DFT results

Formula & Space group & Theory & Result \\
\hline
ferberite (iron(II) tungstate) & P2/c & r²SCAN+U & total spin moment 0.00 μB per formula unit \\
Ge$_{5}$Mn$_{2}$Ti$_{4}$ & Ibam & DFT (r2SCAN) & total spin moment 0.00 μB/formula unit \\
F$_{6}$NiRh & Fm-3m & r²SCAN+U & magnetic moment 3.00 μB per formula unit \\
Mg11Ga18S36 & P1 & hybrid DFT (HSE06) & magnetic moment per formula unit 0.00 μB \\